Computed values

## BaNp$_{6}$F$_{25}$ (space group #166)
r2SCAN+U results
magnetisation μ$_{0M}$: 0.47 T
Fermi-level spin polarization: 100 %

## SrWON$_{2}$ (space group #1)
r2SCAN meta-GGA results
remark: signs depend on the cell's orientation
piezoelectric modulus e$_{11}$: -0.27 C/m²
piezoelectric modulus e$_{12}$: 0.42 C/m²
piezoelectric modulus e$_{13}$: 0.66 C/m²
piezoelectric modulus e$_{14}$: -0.35 C/m²
piezoelectric modulus e$_{15}$: -3.76 C/m²
piezoelectric modulus e$_{16}$: -0.46 C/m²

## In0.1875Al0.8125Sb/In0.6875Ga0.3125Sb on InAs0.1875Sb0.8125(001)
HSE06+SOC results
remark: a layer has next to no gap
conduction-band offset (In$_{0.6875}$Ga$_{0.3125}$Sb minus In$_{0.1875}$Al$_{0.8125}$Sb): -0.785 eV
valence-band offset (In$_{0.1875}$Al$_{0.8125}$Sb minus In$_{0.6875}$Ga$_{0.3125}$Sb): -0.252 eV
calculated band gap of In$_{0.1875}$Al$_{0.8125}$Sb: 1.060 eV
calculated band gap of In$_{0.6875}$Ga$_{0.3125}$Sb: 0.023 eV

## 4H-zinc sulfide, uniaxial [11-20] strain of +2%
r2SCAN meta-GGA results
unit-cell parameter a: 3.805 Å
c lattice constant: 12.42 Å
ρ: 4.100 g/cc
average nearest-neighbor distance: 2.335 Å
d$_{min}$(Zn–first shell): 2.334 Å
longest Zn–neighbour distance in the first coordination sphere: 2.346 Å
observed: unstrained ZnS (4H, P63mc): a = 3.81, c = 12.45 Å; unstrained ZnS (wurtzite, P63mc): density 4.087 g/cm³ (298 K, artificial, 0.15% Fe total impurity)

## Hf$_{4}$TaN$_{4}$ (space group #87), (001) facet, 6.8 Å thin film
r2SCAN meta-GGA results
average nearest-neighbor distance: 2.185 Å
extent of the slab's atomic coordinates along the surface normal: 4.734 Å
shortest interatomic distance d$_{min}$: 2.165 Å

## HfTa on amorphous HfO2
r2SCAN meta-GGA results
remark: a learned potential made the glass; this method failed a lab check: effective work function on HfO₂
WF_eff: 3.60 eV

## RbLiHfS$_{3}$ (space group #63), F dopant on a S site (FS), Wyckoff position 4c at (0, 0.95, 0.25), growth conditions giving the defect its lowest formation energy
r2SCAN with HSE06 band edges results
remark: further charges may be stable
formation energy E$_{f}$ of the defect with charge +1 for a Fermi level at the top of the valence band: -1.44 eV
formation energy E$_{f}$ of the defect with charge 0 for a Fermi level at the top of the valence band: 1.06 eV

## RbMgCd$_{3}$Sb$_{3}$ (space group #25)
r2SCAN+rVV10 results
shortest Cd–Sb bond length: 2.84 Å
shortest Mg–Sb bond length: 2.85 Å
shortest Rb–Sb bond length: 3.92 Å

## ReN (space group Pm-3m), (310) surface
r2SCAN meta-GGA results
surface energy γ: 2.05 J/m²

## Mg$_{2}$RuSi$_{2}$ (space group #12)
r2SCAN meta-GGA results
stiffness matrix element C$_{44}$: 26.0 GPa
stiffness matrix element C$_{55}$: 58.3 GPa
stiffness matrix element C$_{66}$: 55.4 GPa
stiffness matrix element C$_{15}$: 0.0 GPa
stiffness matrix element C$_{25}$: 11.3 GPa
stiffness matrix element C$_{35}$: 1.9 GPa

## LiBrO$_{4}$·H$_{2}$O (space group #15)
r2SCAN meta-GGA results
energy spacing of the two uppermost valence bands: 0.00 eV

## Ga4AlP5 (space group R3m)
HSEsol results
calculated direct band gap: 2.613 eV